DFT results

YPdGa₅ intermetallic in P4/mmm, No. 123 by r²SCAN → conventional cell volume 128.6 Å³, number of formula units Z 1
magnesium scandium niobium oxide Mg₂ScNbO₆ in Fm-3m, No. 225 by GGA-PBEsol → unit cell volume 495.7 Å³, number of formula units Z 4, volume per atom 12.39 Å³
Li₂Mg₃Ir₂Al intermetallic in P-4m2, No. 115 by r²SCAN → unit-cell volume 120.6 Å³, number of atoms in the cell 8
PtHfSSe₃ in P3m1, No. 156 by rVV10 → unit-cell volume 141.4 Å³, number of atoms in the cell 6